Calculated properties

face-centered cubic Al (111) grown on rhombohedral RbHoO2 (10-14) was studied in r2SCAN+rVV10, where its shortest interatomic distance across the interface equals 1.82 Å and its interfacial dipole equals 3.14 eV.
Within HSE06, ordered LuTa0.5Nb0.5O4 [I-4] is found to have a theoretical band gap of 5.44 eV.
A (101) slab of NdZn2 [Imma] (terminated by 2 Zn over 2 Zn) was studied in r²SCAN, where its work function equals 3.79 eV.
Within r2SCAN+U, V3O2F5 [Immm] (at 300 K) is found to have a κL of 9.9 W/(m K), an isotopically pure κph of 9.9 W/(m K), a phonon thermal conductivity κph in grains of size 100 nm of 5.5 W/(m K), a lattice thermal diffusivity αL of 4.8 mm²/s, a CV of 2.06 MJ/(m³ K) and an anharmonic phonon linewidth as a percentage of phonon frequency (weighted by heat capacity) of 1.6.
Within r²SCAN, adamite (Zn2(AsO4)(OH)) is found to have an rms displacement of As along the a axis at 298 K of 0.075 Å, a r.m.s. amplitude of vibration of arsenic parallel to the b axis at 298 K of 0.068 Å, an As c-axis RMS displacement at 298 K of 0.076 Å, an rms displacement of O along the a axis at 298 K of 0.100 Å, a r.m.s. amplitude of vibration of oxygen parallel to the b axis at 298 K of 0.099 Å and an O c-axis RMS displacement at 298 K of 0.112 Å.
Within r2SCAN+rVV10 with HSE06 band edges, Pm-3m BaSnO3(110) on Pn-3m Cu2O(110) is found to have a valence-band offset (BaSnO3 minus Cu2O) of -2.03 eV and a conduction-band offset (BaSnO3 minus Cu2O) of -1.39 eV.
hexagonal HfB2 (0001) grown on TiSi2 (010) (Fddd), coincidence cell 2 was studied in r2SCAN+rVV10, where its work of separation per unit area equals 4.01 J m-2, its shortest interatomic distance across the interface equals 2.61 Å and its interfacial contact potential equals 0.460 eV.
Within r2SCAN+rVV10 with HSE06 band edges, P63/mmc Cr2AlC(0001) on P63/m Si3N4(0001) (remark: this method failed a lab check: a barrier's change between two metals on one substrate) is found to have an n-type barrier height of 3.94 eV and a p-type barrier height of 1.85 eV.
K3TlNbO3F3 [I4mm] was studied in r2SCAN+rVV10, where its theoretical Eg^dir equals 3.05 eV.
Y2SbP [R-3m] was studied in r2SCAN+rVV10, where its ε2^inter(0.5 eV) equals 4.0, its ε2^inter(0.75 eV) equals 6.8, its ε2^inter(1 eV) equals 10, its ε2^inter(1.25 eV) equals 12, its ε2^inter(1.5 eV) equals 12 and its ε2^inter(2 eV) equals 9.4.
TaCrAl6 [P4/mmm] was studied in RPA@PBEsol (remark: doubtful: it includes the strain energy of another functional's geometry), where its formation energy per atom equals -0.24 eV/atom.
Ca3YPt8 [R3m] was studied in r²SCAN, where its real part of the dielectric constant at a wavelength of 633 nm equals -2.3 and its optical dielectric constant (imaginary part, 633 nm) equals 20.
Within r2SCAN+rVV10, Y5Te8 [C2/m] is found to have a g(EF) of 0.41 per eV per atom.
Within r²SCAN, Bi3TaO7 [C222_1] (remark: has imaginary modes) is found to have a clamped-ion dielectric permittivity ε(∞) of 6.01, a n of 2.45, a birefringence Δn of 0.050, an electronic zero-frequency reflectivity R(0) of 0.177, an electronic contribution to the polarizability of 24.5 Å³ per formula unit and a highest polar LO phonon frequency of 861 cm-1.
Within HSE06, ordered SrTa0.5Nb0.5F7 [Pm] (+1.5% biaxial strain in the (001) plane, other dimensions held) is found to have a theoretical band gap of 6.93 eV.
TiGaB [P-6m2] was studied in PBEsol, where its wavenumber of the lowest-lying optical phonon at the Brillouin zone centre (negative if imaginary) equals 115.5 cm-1.